Computed values

formula & symmetry & case & method & result \\
\hline
Hf16Ti16C31S & P4/mmm & NM calculation & r²SCAN & formation energy -0.97 eV per atom \\
CaMg2As2 & P-3m1 & - & r2SCAN + SOC & undoped Seebeck coefficient (900 K) -296 μV/K \\
CsTl2MnBr6 & P21/c & - & r2SCAN+U+rVV10 & mean Bader basin volume (Cs) 40.4 Å³; mean Bader basin volume (Tl) 33.2 Å³; mean Bader basin volume (Mn) 10.9 Å³; mean Bader basin volume (Br) 36.6 Å³ \\
Hf2Ru3In & P4/mmm & - & r²SCAN & electrons per atom (filled shells, Hf 5d) 2.8; band centre from the Fermi level (filled shells, Hf 5d) -2.57 eV; electrons per atom (filled shells, Ru 4d) 7.4; band centre from the Fermi level (filled shells, Ru 4d) -2.09 eV; electrons per atom (filled shells, In 5s) 1.0; band centre from the Fermi level (filled shells, In 5s) -6.38 eV \\